1. SnGePb4 (Cm), -3% uniaxial strain along [010], other dimensions held: WC computed band-gap energy 0.00 eV
2. Sr2AgGa (Fm-3m): DFT (LDA) atomic volume 26.9 Å3/atom
3. V3MnRu4 intermetallic (R-3m, rhombohedral): DFT-r2SCAN resistivity–mean free path product along the worst axis 55.6 ×10⁻¹⁶ Ω m²
4. Si3C (P-3m1, trigonal), +1% uniaxial strain parallel to [11-20]: DFT-r2SCAN mean lateral strain ε_lat -0.192 %
5. CsBiS2 (R-3m): r²SCAN shifted to the HSE06 gap + SOC computed E_onset − Eg 0.50 eV, lowest photon energy with direct absorption coefficient α_dir ≥ 10 μm⁻¹ 2.28 eV, absorption coefficient at 589 nm from direct transitions 3.5 per μm, maximum theoretical PV efficiency for a 0.5-micrometer-thick absorber (direct absorption only) 17.1 %
6. manganese tin oxide Mn5SnO12 (C2/m, monoclinic), evaluated at temperature T = 300 K: r²SCAN+U+rVV10 frequency below which phonons contribute 50% of κL in 100 nm grains 171 1/cm, frequency below which phonons contribute 90% of κL in 100 nm grains 328 1/cm
7. LuV0.5As0.5O4 (I41/amd, tetragonal), disordered solid solution: DFT-HSE06 computed electronic band gap Eg with SOC included 4.99 eV, computed bowing parameter b of the energy gap 0.97 eV
8. Ti5Si2P2 (Cmce, orthorhombic): DFT-r2SCAN electronic DOS at the Fermi energy 0.31 per eV per atom
9. SrCa7Mn5Ti3O22 (P1): r²SCAN+U effective valence band density of states (300 K) 7.4e+19 cm⁻³, spacing between the uppermost valence band and the next one of like spin 0.06 eV, energy offset to the valence-band maximum of the other spin channel 0.26 eV
10. ScGe (I41/amd): DFT-r2SCAN superconducting energy gap 0.076 meV, London penetration depth λL 80 nm, coherence length ξ 560 nm, phonon-enhanced Sommerfeld coefficient 5.1 mJ/(K² mol of formula units), total DOS at the Fermi level (both spins) 0.76 per eV per atom, unscreened plasma energy ħω_pl 3.0 eV
11. Y2Ti2O5S2 (I4/mmm, tetragonal), evaluated at temperature T = 300 K: DFT-r2SCAN v_median of heat carriers along the axis of smallest κ 2.8 km s⁻¹, median lifetime of the phonons responsible for heat conduction along the hardest heat-flow direction 30 ps
12. BaGe4O9 (P321), O vacancy, site 6g at 0.25 0.51 0.33: r²SCAN with HSE06 band edges (remark: further charges may be stable; The perfect crystal gains by a distortion that a defect or a carrier set off in another calculation, so it is probably unstable at 0 K, and these numbers are for the undistorted form) (2+/0) level relative to the valence band maximum 2.74 eV, (2+/0) level's depth below the conduction band minimum 2.46 eV
13. Cr6InP (Pm-3): AM05 average DOS within approximately ±0.2 eV of the Fermi level 0.705 states/eV per atom
14. Hf3Fe2Cu intermetallic (P4/mmm, tetragonal): DFT-r2SCAN C11 231 GPa, C12 83.5 GPa, C13 97.4 GPa, C33 227 GPa, C44 55.4 GPa, C66 56.4 GPa
15. C2H12F6N6Zr (P-1): r²SCAN+rVV10 atomic volume 9.1 Å3/atom
16. CrFe5 intermetallic (C2/m, monoclinic): DFT-r2SCAN C11 252 GPa, C12 110 GPa, C13 87.3 GPa, C22 229 GPa, C23 126 GPa, C33 252 GPa
17. gold manganese antimonide Au5Mn2Sb (I4/mmm, tetragonal): DFT (LDA) net magnetic moment μ 0.00 μ_B/atom
18. potassium zinc arsenide K4ZnAs2 (R-3m, rhombohedral): r²SCAN+rVV10 energy above hull (E_hull) 0.0 meV atom⁻¹, cohesive energy (E_coh) 2.21 eV/atom, volumetric mass density 2.47 g/cc
19. AgLaYAl (F-43m): HISS lowest q = 0 optical phonon frequency ν_opt (minus sign if imaginary) 70.99 1/cm
20. Ni2IrInB (P4/mmm): DFT-r2SCAN C11 315 GPa, C12 130 GPa, C13 109 GPa, C33 467 GPa, C66 59.1 GPa
21. Rh2O3(II)-type Ga2O3: DFT-r2SCAN Ga 4s PDOS per atom integrated over occupied states 0.5, gallium 4s band centre (filled states only, valence band top at zero) -5.48 eV, Ga 4p PDOS per atom integrated over occupied states 0.7, gallium 4p band centre (filled states only, valence band top at zero) -3.37 eV, O 2p PDOS per atom integrated over occupied states 4.9, oxygen 2p band centre (filled states only, valence band top at zero) -2.27 eV
22. calcium ruthenium platinum germanide CaRuPtGe2 (I-4m2, tetragonal): DFT-r2SCAN ωp 4.12 eV, rms Fermi velocity ⟨v_F²⟩^(1/2) 6.46 ×10⁵ m/s, ρλ 18.9 ×10⁻¹⁶ Ω m², smallest intraband plasma frequency 3.76 eV, highest plasma frequency ωp in any direction 4.76 eV, ρ0λ along the best axis 15.1 ×10⁻¹⁶ Ω m²
23. aluminum chromium tantalum oxide AlCrTaO6 (P42nm, tetragonal), (100) surface plane, 3 O termination above AlCrTa, from the bulk band edges: DFT-r2SCAN E_vac − E_CBM 6.47 eV
24. copper molybdenum fluoride CuMoF6 (P-1, triclinic): r²SCAN+U C44 23.1 GPa, C55 42.9 GPa, C66 26.1 GPa, C14 12.4 GPa, C15 -6.9 GPa, C16 -2.8 GPa